Simulation summary

wurtzite GaN (P63mc), Mg on Ga's site next to a vacancy of Ga | HSE06 (remark: Mg_Ga–v_Ga can rearrange into a lower defect) | magnetic moment (q = -2) 2 μ_B | magnetic moment (q = -3) 1 μ_B